First-principles data

## AgZnAsO₄ (I4̄)
DFT (r2SCAN) results
remark: signs depend on the cell's orientation
electronic part of the linear electro-optic coefficient r63: -0.73 pm/V
electronic part of the linear electro-optic coefficient r13: -0.46 pm/V
electronic part of the linear electro-optic coefficient r51: -0.50 pm/V
electronic part of the linear electro-optic coefficient r41: -0.78 pm/V

## rutile titania (P4₂/mnm), oxygen vacancy paired with the hydrogen interstitial
hybrid DFT (HSE06) results
remark: sensitive to the host's soft mode; the atom fills the vacancy
charge-state transition level (+/0) referenced to the VBM: 3.18 eV
charge-state transition level (+/0) under the CBM: 0.20 eV

## CuMg₂InS₄ (I4̄2m), substitutional nickel impurity at the magnesium site, under the most favorable growth conditions for the defect
r2SCAN with HSE06 band edges results
remark: further charges may be stable
defect formation energy at the valence band maximum (q = +2): 0.15 eV
defect formation energy at the valence band maximum (q = +1): -0.31 eV
defect formation energy at the valence band maximum (q = 0): 0.32 eV
defect formation energy at the valence band maximum (q = -1): 2.39 eV
defect formation energy at the valence band maximum (q = -2): 5.67 eV

## ordered ZnS₀.₈Se₀.₂ (Cm)
SevenNet-0 (machine-learned potential) results
minimum optical phonon frequency ω_min at the Γ point (imaginary modes negative): 72.83 1/cm